Formula  Symmetry  System  Method  Remark  Result  expt.
Ti–VO pair (threefold O site) in polar-phase HfO2 for Δμ(O) = −2 eV  -  -  VASP (HSE06 single points, Freysoldt)  Fermi level 2 eV below the conduction edge  E_form 3.99 eV  -
GaSb:Ge ([Ge] = 10^19 cm⁻³, growth temperature 700 °C, anion share 0)  -  -  VASP (PBEsol with hybrid band edges)  in holes, at the solubility limit  base-10 logarithm of the doping limit per cm³ 20.32  -
ScGa2AlN4  P-42m  -  PBE+SOC  -  directional harmonic mean hole mass ⟨1/mh*⟩⁻¹ 1.649 m_0  -
PtP2H2  P-3m1  -  r2SCAN+rVV10  -  formation enthalpy -0.23 eV per atom  -
TlBO3  R-3c  (10-14) surface  HSE06, with the vacuum from r2SCAN+rVV10  -  surface ionisation energy calculated with HSE06 7.91 eV; depth of the HSE06 conduction band edge below the vacuum level at the most stable surface 5.60 eV  -
hcp Re  P63/mmc  at 8 GPa  PBEsol  -  density of states N(E) averaged over approximately EF ± 0.2 eV 0.827 states/eV per atom; average band velocity magnitude at EF 5.677 10⁵ m/s; modulus of rigidity (Hill average) 195.9 GPa; Hill Young's modulus EH 511.2 GPa; elastic tensor component C11 708.4 GPa; elastic tensor component C12 335.7 GPa  Re (P63/mmc) at ambient pressure: Young's modulus = 470 GPa (soft); Re (hcp, P63/mmc) at ambient pressure: C11 = 613 GPa (single crystal), C12 = 273 GPa; Re (hexagonal, P63/mmc) at ambient pressure: shear modulus = 178 GPa
Rb2LiDyBr6  Fm-3m  -  r2SCAN+rVV10  -  ρ 4.25 g/cm^3; energy relative to competing phases 9 meV per atom  -
Cu3Mn4ThO12  Im-3  -  PBEsol+DMFT at 600 K  -  proportion of states on the magnetic ions at the poorer edge of the DMFT band gap, defined as 0 if the gap is absent or set by a broad band 0.0 %; mean long-time local moment on manganese in dynamical mean-field theory 2.8 μ_B  -
C20Sb3O2F5  P1  -  r2SCAN+rVV10  -  ρ 3.05 g/cm^3; energy relative to competing phases 40 meV per atom; E_coh 6.44 eV per atom  -
RbCu4S3  P4/mmm  neutral interstitial copper, supercell size: 32 atoms  PBE  -  maximum change in position of a host atom 2.030 Å  -
TlMgScF6  F-43m  -  r2SCAN0  -  magnetization M 0.00 μB per atom  -
ThRhH5  P-6m2  -  r2SCAN  -  average volume per atom 8.6 A^3/atom  -
NbV2B6  R-3m  -  PET-OMAD-S (machine-learned potential)  -  polycrystalline shear wave velocity 5.880 km/s; Debye temperature (elastic) 956.5 K  -
Zn2P2S6  C2/m  -  an independent-particle absorption spectrum (r2SCAN+rVV10, shifted to HSE06's gap)  -  birefringence value (Δn) at λ = 589 nm 0.393; refractive index at a wavelength of 589 nm 2.61; calculated energy of the absorption threshold above the fundamental gap 0.46 eV  -
KLiCdS2  I-4m2  -  r2SCAN+rVV10  -  magnetization M 0.00 μB per atom  -
SCl3F3  I-4  -  r2SCAN+D4  -  energy relative to competing phases 243 meV per atom  -